DFT results

Mg3NiPt2Sn3 [P3m1] | r2SCAN | conventional cell volume 180.6 Å³ | number of formula units Z 1
HgNa2SI [P4/mmm] | WC | conventional cell volume 148.9 Å³ | number of formula units Z 1 | volume per atom 29.77 Å³
BiCsSeTe [Pmm2] | LDA | cell volume V 187.3 Å³ | number of atoms in the cell 4
Mo3Ta5 [R32] | LDA | unit cell volume (hexagonal axes) 402.5 Å³ | number of formula units Z 3
ZrTiZnIn [P4mm] | HISS | cell volume 74.46 Å³ | number of atoms in the cell 4 | volume per atom 18.61 Å³
VNb4C5 [R-3m] | r2SCAN | cell volume V (hexagonal axes) 324.1 Å³ | number of formula units Z 3 | volume per atom 10.80 Å³
Sc2Se [P63mc] | LDA | volume of the unit cell 127.3 Å³ | number of formula units Z 2 | volume per atom 21.21 Å³
NiFe7 [Fm-3m] | SevenNet-l3i5 (machine-learned potential) (remark: not the ground state) | volume of the conventional unit cell 371.5 Å³ | number of atoms in the cell 32 | volume per atom 11.61 Å³
TaNbSe5 [P1] | PBEsol | volume of the conventional unit cell 545.1 Å³ | number of atoms in the cell 21
RuNiSe4 [P21/c] | PBEsol | volume of the conventional unit cell 204.7 Å³ | number of formula units Z 2 | volume per atom 17.06 Å³
AlGaIn2P4 [R3m] | GFN1-xTB (tight binding) | cell volume (hexagonal axes, 24 atoms) 575.6 Å³ | volume per atom 23.98 Å³
PdSi [P213] | LDA | conventional cell volume (8 atoms) 110.2 Å³ | volume per atom 13.78 Å³
ZnCoTi [Cmcm] | HSE06 | volume of the unit cell (Z = 4) 158.7 Å³
AlEr5 [C2/m] | r2SCAN+rVV10 | cell volume V 334.6 Å³ | number of atoms in the cell 12
ZrOHI [R-3m] | r2SCAN+D3(BJ) | cell volume (hexagonal axes, 24 atoms) 381.6 Å³
manganese silicon nitride (MnSiN2) [I-42d] | r2SCAN | volume of the conventional unit cell 169.0 Å³ | number of atoms in the cell 16
wurtzite aluminium phosphide | PBEsol+D3(BJ) | unit cell volume 79.95 Å³ | number of atoms in the cell 4
dihafnium selenide (Hf2Se) [P63/mmc] | optPBE-vdW | unit-cell volume 127.5 Å³ | number of atoms in the cell 6
GaTi3Zr3Sb2 [P-62m] | rSCAN (remark: doubtful: the cell isn't fully relaxed) | unit cell volume 178.9 Å³ | number of formula units Z 1 | volume per atom 19.88 Å³
RhHg24Mg7Se32 [P-43m] | r2SCAN+rVV10 | conventional cell volume (Z = 1) 1800 Å³
Ta2PbSiGe4 [P-42m] | r2SCAN | conventional cell volume (8 atoms) 207.4 Å³
Ag3Cu3Sc4 [Amm2] | HISS | unit cell volume (Z = 2) 357.6 Å³
platinum diphosphide (PtP2) [C2/c] | MACE-MPA-0 (machine-learned potential) | unit-cell volume (12 atoms) 203.8 Å³
Hf4N5 [C2/m] | HSE06 | cell volume (Z = 2) 229.5 Å³
WSiC2 [P3m1] | PBEsol | unit-cell volume 91.63 Å³ | number of formula units Z 2 | volume per atom 11.45 Å³
In(OH)3·H2O [Pc] | r2SCAN+rVV10 | volume of the conventional unit cell (Z = 2) 154.8 Å³ | volume per atom 7.740 Å³
Tl4Pt6B [R-3m] | r2SCAN | unit-cell volume (hexagonal axes) 633.6 Å³ | number of formula units Z 3
W2CuYbO8 [P2/c] | r2SCAN | cell volume V 291.1 Å³ | number of atoms in the cell 24
WSTe [R3m] | r2SCAN+rVV10 | conventional cell volume (hexagonal axes) 391.3 Å³ | number of atoms in the cell 18
Ta2Ti2SeS [Imma] | BEEF-vdW | cell volume V (24 atoms) 448.3 Å³
Zr2ScO4N [Cmcm] | r2SCAN | volume of the unit cell 445.4 Å³ | number of atoms in the cell 32
Al2CuIr [P4/mmm] | r2SCAN+rVV10 | unit-cell volume 52.36 Å³ | number of formula units Z 1